When Sc₉Bi₃CN₂ (space group P3̄m1, no. 164) is calculated with HSEsol, the cell volume (Z = 1) is 266.6 Å³.

When Ru3Ir (space group P-6m2) is calculated with OFR2, the cell volume (Z = 1) is 54.32 Å³.

We ran DFT (PBEsol) on Cs₂Sr₂Cl₃Br₃ (space group P4̄m2, no. 115) and found that its cell volume is 383.7 Å³ and its number of formula units Z is 1.

We ran DFT (PBEsol) on rhombohedral Lu₆MoO₁₂ and found that its cell volume (hexagonal axes) is 720.5 Å³ and its number of atoms in the cell is 57.

When In₂GeTe (space group I4̄2d, no. 122) is calculated with DFT (PBEsol), the cell volume (Z = 4) is 516.2 Å³.

We ran MACE-MPA-0 (machine-learned potential) on BeZn2Se2Te (space group P3m1) and found that its cell volume (6 atoms) is 140.8 Å³.

We ran r2SCAN+rVV10 on Rb2Ag2SnTe4 (space group Ibam) and found that its cell volume is 1243 Å³ and its number of atoms in the cell is 36.

When B₃Sb₂P (space group Cmc2₁, no. 36) is calculated with optB88-vdW, the cell volume is 385.9 Å³ and the number of formula units Z is 4.

We ran DFT (r2SCAN) on Sr₃Ca₂Ag₄ intermetallic (space group C2/m, no. 12) and found that its cell volume (Z = 2) is 581.4 Å³ and its volume per atom is 32.30 Å³.

When Mg2MnHf3Ir6 (space group Immm) is calculated with HSEsol, the cell volume (Z = 2) is 373.5 Å³.

We ran DFT (PBEsol) on TaW2Nb (space group Pmmm) and found that its cell volume is 65.86 Å³ and its number of formula units Z is 1.

When the cobalt copper silicide CoCuSi₂ (space group Pmn2₁, no. 31) is calculated with DFT (PBE), the cell volume (8 atoms) is 100.5 Å³ and the volume per atom is 12.56 Å³.

When Pb₅Se₅S (space group C2/m, no. 12) is calculated with PET-MAD-S 1.6 (machine-learned potential), the cell volume (22 atoms) is 656.9 Å³.

We ran DFT (LDA) on ordered In₀.₅Al₀.₅N (space group R3m, no. 160) and found that its cell volume (hexagonal axes) is 151.8 Å³ and its number of atoms in the cell is 12.

When AsOF (space group P2₁, no. 4) is calculated with PET-MAD-S 1.6+D3(BJ) (machine-learned potential), the cell volume (6 atoms) is 99.60 Å³ and the volume per atom is 16.60 Å³.

When the sodium bismuth fluoride NaBiF₄ (space group P4/mmm, no. 123) is calculated with DFT (r2SCAN), the cell volume (Z = 1) is 85.08 Å³ and the volume per atom is 14.18 Å³.

We ran DFT (PBEsol) on the barium lead fluoride BaPbF₆ (space group R3̄m, no. 166) and found that its cell volume (hexagonal axes, 24 atoms) is 377.7 Å³.

We ran DFT (PBEsol) on Sr₂Au₃ZnGa₄ intermetallic (space group P4̄m2, no. 115) and found that its cell volume (10 atoms) is 206.2 Å³ and its volume per atom is 20.62 Å³.

We ran hybrid DFT (HSE06) on Tl₂SCl₆ (space group Fm3̄m, no. 225) and found that its cell volume is 990.1 Å³, its number of formula units Z is 4 and its volume per atom is 27.50 Å³.

When BaNb2F6 (space group P-31m) is calculated with DFT (LDA), the cell volume is 127.4 Å³ and the number of formula units Z is 1.

We ran DFT (r2SCAN) on Hf₂SnC MAX phase (space group P6₃/mmc, no. 194) and found that its cell volume (8 atoms) is 138.5 Å³.

We ran GFN1-xTB (tight binding) on Ti₄NbC₂N₃ (space group R3m, no. 160) and found that its cell volume (hexagonal axes, 30 atoms) is 267.6 Å³.

We ran SevenNet-0 (machine-learned potential) on CaSiTeO₆ (space group P6̄c2, no. 188) and found that its cell volume (Z = 2) is 221.2 Å³.

We ran DFT (PBE) on Dy4Ni9Ge2Si3 (space group R-3m) and found that its cell volume (hexagonal axes, Z = 3) is 798.7 Å³ and its volume per atom is 14.79 Å³.

When the strontium calcium sulfide Sr₄CaS₅ (space group I4/mmm, no. 139) is calculated with PET-OMat-S (machine-learned potential), the cell volume is 540.5 Å³ and the number of formula units Z is 2.

When BiSb₂Te₃ (space group P3̄m1, no. 164) is calculated with r2SCAN+D4, the cell volume (12 atoms) is 402.7 Å³.

We ran PET-MAD-S 1.6 (machine-learned potential) on SnSi₅Ge₅C (space group Pm, no. 6) and found that its cell volume (Z = 1) is 242.9 Å³.

We ran bond-order (force field) on ordered Cd₀.₅Zn₀.₅Te (space group P3m1, no. 156) and found that its cell volume is 122.8 Å³ and its number of atoms in the cell is 4.

When Ge₅S₃Se₂ (space group C2/m, no. 12) is calculated with PET-OMAD-S (machine-learned potential), the cell volume is 399.9 Å³ and the number of formula units Z is 2.

When Ca3(CN2)Te2 (space group C2/m) is calculated with r2SCAN+rVV10, the cell volume is 367.0 Å³, the number of atoms in the cell is 16 and the volume per atom is 22.94 Å³.

When FeNi₂Al₄ intermetallic (space group I4/mmm, no. 139) is calculated with r2SCAN-L, the cell volume (Z = 2) is 184.9 Å³ and the volume per atom is 13.21 Å³.

We ran MACE-MPA-0+D3(BJ) (machine-learned potential) on ordered SrS₀.₂₅Te₀.₆₂₅Se₀.₁₂₅ (space group Immm, no. 71) and found that its cell volume is 1062 Å³ and its number of atoms in the cell is 32.